{"formula": "Gd3AlO", "sg": "Pm-3m", "xc": "r2SCAN+rVV10", "largest site-resolved magnetic moment [Bohr magnetons]": 7.01, "saturation magnetisation μ_0M_s [T]": 0.00, "magnitude of the spin polarization at the Fermi level [%]": 0.00, "energetic preference for ferromagnetism over the lowest-lying alternative ordering [meV per magnetic atom]": -19}
{"formula": "Cs3MgTiBr9", "sg": "P6322", "xc": "an independent-particle absorption spectrum (r2SCAN, shifted to HSE06's gap)", "calculated absorption onset offset E_onset − E_g [eV]": 0.09, "birefringence value (Δn) at λ = 589 nm": 0.022, "index of refraction at 589 nm": 2.01}